Computed values

Within r²SCAN, monoclinic AlSn<sub>3</sub>Sr<sub>3</sub> (space group C2/m) is found to have a Fermi-level density of states g(E<sub>F</sub>) in the presence of SOC of 0.25 per eV per atom.